First-principles data

formula; symmetry; case; theory; bulk modulus [GPa]
KAuS; Cmcm; -; r²SCAN; 18
BaAlGeH; P3m1; ε_[0001] = +0.8%, uniaxial; GGA-PBEsol; 50